{"compound": "Ba5Ta2O10", "space_group": "C2, monoclinic", "system": "interstitial O", "method": "r2SCAN meta-GGA", "binding energy of one added O atom [eV]": 0.72, "volume that one added O atom takes up [Å³]": 3.3, "change of the cell's net moment with one O atom added [μB]": 0.00}